With DFT-r2SCAN, we obtain for Fe3Al2Si4 in Cmcm a percentage change in lattice constant a for a volume change of 1% of 0.26, a percentage b-axis strain at 1% volumetric strain of 0.36 and a Δc/c (%) per 1% ΔV/V of 0.37.
With DFT-r2SCAN, we obtain for CaAl2O(BO3)2 in R-3c, #167 a percentage change in lattice constant a for a volume change of 1% of 0.28 and a Δc/c (%) per 1% ΔV/V of 0.43.
Calculations on Cu2MgSiSe2S2 in C2, #5 with DFT-r2SCAN yield a percentage change in lattice constant a for a volume change of 1% of 0.39, a percentage b-axis strain at 1% volumetric strain of 0.28 and a Δc/c (%) per 1% ΔV/V of 0.30.
With DFT-r2SCAN, we obtain for Ge2TeSe in R-3m a percentage change in lattice constant a for a volume change of 1% of 0.33 and a Δc/c (%) per 1% ΔV/V of 0.34.
Calculations on stannite-type Cu2CdSiTe4 with r2SCAN+rVV10 yield a percentage change in lattice constant a for a volume change of 1% of 0.32 and a Δc/c (%) per 1% ΔV/V of 0.36.
With DFT-r2SCAN, we obtain for ZnGeAsP in I212121, #24 a percentage change in lattice constant a for a volume change of 1% of 0.34, a percentage b-axis strain at 1% volumetric strain of 0.33 and a Δc/c (%) per 1% ΔV/V of 0.33.
With DFT-r2SCAN, we obtain for AuAsO4 in C2/c, #15 a percentage change in lattice constant a for a volume change of 1% of -0.12, a percentage b-axis strain at 1% volumetric strain of 1.29 and a Δc/c (%) per 1% ΔV/V of -0.13.
Calculations on Ni3B in Cmcm with DFT-r2SCAN yield a percentage change in lattice constant a for a volume change of 1% of 0.42, a percentage b-axis strain at 1% volumetric strain of 0.22 and a Δc/c (%) per 1% ΔV/V of 0.35.
With r2SCAN+rVV10, we obtain for barium zirconium sulfide (Ba4Zr3S10) in I4/mmm, #139 a percentage change in lattice constant a for a volume change of 1% of 0.32 and a Δc/c (%) per 1% ΔV/V of 0.36.
With r2SCAN+U, we obtain for barium manganese fluoride (BaMnF5) in P212121, #19 a percentage change in lattice constant a for a volume change of 1% of 0.67, a percentage b-axis strain at 1% volumetric strain of 0.17 and a Δc/c (%) per 1% ΔV/V of 0.16.
With r2SCAN+rVV10, we obtain for 2H-NbS2 in P63/mmc a percentage change in lattice constant a for a volume change of 1% of 0.11 and a Δc/c (%) per 1% ΔV/V of 0.77.
With DFT-r2SCAN, we obtain for Ti4TaN4 in I4/m a percentage change in lattice constant a for a volume change of 1% of 0.31 and a Δc/c (%) per 1% ΔV/V of 0.39.
Calculations on smirnite (Bi2O2(TeO3)) with r2SCAN+rVV10 yield a percentage change in lattice constant a for a volume change of 1% of 0.42, a percentage b-axis strain at 1% volumetric strain of 0.32 and a Δc/c (%) per 1% ΔV/V of 0.26.
Calculations on divanadium phosphide in Pnma, #62 with DFT-r2SCAN yield a percentage change in lattice constant a for a volume change of 1% of 0.31, a percentage b-axis strain at 1% volumetric strain of 0.39 and a Δc/c (%) per 1% ΔV/V of 0.30.
Calculations on Mg2Au intermetallic in Pnma, #62 with DFT-r2SCAN yield a percentage change in lattice constant a for a volume change of 1% of 0.74, a percentage b-axis strain at 1% volumetric strain of 0.04 and a Δc/c (%) per 1% ΔV/V of 0.22.
With DFT-r2SCAN, we obtain for YZnSn2 in P4/nmm a percentage change in lattice constant a for a volume change of 1% of 0.27 and a Δc/c (%) per 1% ΔV/V of 0.46.
Calculations on beryllia in P42/mnm, #136 with DFT-r2SCAN yield a percentage change in lattice constant a for a volume change of 1% of 0.37 and a Δc/c (%) per 1% ΔV/V of 0.26.
Calculations on monoclinic lanthanum monosilicate with DFT-r2SCAN yield a percentage change in lattice constant a for a volume change of 1% of 0.14, a percentage b-axis strain at 1% volumetric strain of 0.96 and a Δc/c (%) per 1% ΔV/V of -0.01.
With r2SCAN+rVV10, we obtain for rhombohedral germanium monotelluride a percentage change in lattice constant a for a volume change of 1% of 0.17 and a Δc/c (%) per 1% ΔV/V of 0.66.
With DFT-r2SCAN, we obtain for magnesium silicide (Mg9Si5) in P63/m, #176 a percentage change in lattice constant a for a volume change of 1% of 0.32 and a Δc/c (%) per 1% ΔV/V of 0.35.
Calculations on In2WO4 in P-3m1 with r2SCAN+U yield a percentage change in lattice constant a for a volume change of 1% of 0.36 and a Δc/c (%) per 1% ΔV/V of 0.29.
With DFT-r2SCAN, we obtain for β-NaFeO2-type magnesium silicon nitride a percentage change in lattice constant a for a volume change of 1% of 0.35, a percentage b-axis strain at 1% volumetric strain of 0.29 and a Δc/c (%) per 1% ΔV/V of 0.36.
With DFT-r2SCAN, we obtain for Mg2Al17 in R-3m a percentage change in lattice constant a for a volume change of 1% of 0.31 and a Δc/c (%) per 1% ΔV/V of 0.39.
With DFT-r2SCAN, we obtain for V2AlC MAX phase in P63/mmc a percentage change in lattice constant a for a volume change of 1% of 0.34 and a Δc/c (%) per 1% ΔV/V of 0.31.
Calculations on Nb6Zn7 intermetallic in R-3m, #166 with DFT-r2SCAN yield a percentage change in lattice constant a for a volume change of 1% of 0.34 and a Δc/c (%) per 1% ΔV/V of 0.32.
Calculations on gallium aluminum nitride (GaAl3N4) in Pmn21, #31 with DFT-r2SCAN yield a percentage change in lattice constant a for a volume change of 1% of 0.33, a percentage b-axis strain at 1% volumetric strain of 0.32 and a Δc/c (%) per 1% ΔV/V of 0.35.
Calculations on wurtzite AlP in P63mc with DFT-r2SCAN yield a percentage change in lattice constant a for a volume change of 1% of 0.34 and a Δc/c (%) per 1% ΔV/V of 0.33.
With DFT-r2SCAN, we obtain for bismuth orthoborate in P21/c, #14 a percentage change in lattice constant a for a volume change of 1% of 0.25, a percentage b-axis strain at 1% volumetric strain of 0.24 and a Δc/c (%) per 1% ΔV/V of 0.42.
Calculations on cadmium indium tin arsenide (CdIn2SnAs4) in I-42m, #121 with r2SCAN+rVV10 yield a percentage change in lattice constant a for a volume change of 1% of 0.33 and a Δc/c (%) per 1% ΔV/V of 0.33.
Calculations on CaPtO3 in Cmcm with DFT-r2SCAN yield a percentage change in lattice constant a for a volume change of 1% of 0.28, a percentage b-axis strain at 1% volumetric strain of 0.45 and a Δc/c (%) per 1% ΔV/V of 0.27.
With DFT-r2SCAN, we obtain for hafnium copper germanide (HfCuGe) in I4/mmm, #139 a percentage change in lattice constant a for a volume change of 1% of 0.34 and a Δc/c (%) per 1% ΔV/V of 0.33.
Calculations on CdZn4Te4S in Imm2 with r2SCAN+rVV10 yield a percentage change in lattice constant a for a volume change of 1% of 0.34, a percentage b-axis strain at 1% volumetric strain of 0.34 and a Δc/c (%) per 1% ΔV/V of 0.32.